Within r2SCAN+rVV10, ordered Cs0.5Rb1.5NpTe3 (space group C2/m) is found to have a field gradient Vzz (Cs) of -8.35 ×10²¹ V/m², a field gradient's asymmetry (Cs) of 0.50, a quadrupole coupling size (Cs) of 0.693 MHz and a highest NQR line (Cs) of 0.145 MHz.
Tl2NbSCl5 (space group I4mm) was studied in r2SCAN+rVV10, where its field gradient Vzz (Tl) equals 4.35 ×10²¹ V/m², its field gradient's asymmetry (Tl) equals 0.15, its field gradient Vzz (Nb) equals -6.71 ×10²¹ V/m², its field gradient's asymmetry (Nb) equals 0.00, its quadrupole coupling size (Nb) equals 51.9 MHz and its highest NQR line (Nb) equals 8.66 MHz.
Rb2Cr2GeSe6 (space group C2/m) was studied in r2SCAN+rVV10, where its field gradient Vzz (Rb) equals -7.33 ×10²¹ V/m², its field gradient's asymmetry (Rb) equals 0.02, its quadrupole coupling size (Rb) equals 23.7 MHz, its highest NQR line (Rb) equals 11.8 MHz, its field gradient Vzz (Cr) equals 0.43 ×10²¹ V/m² and its field gradient's asymmetry (Cr) equals 0.86.
Sr3Rh3P (space group C2/m) was studied in DFT-r2SCAN, where its field gradient Vzz (P) equals 2.66 ×10²¹ V/m² and its field gradient's asymmetry (P) equals 0.50.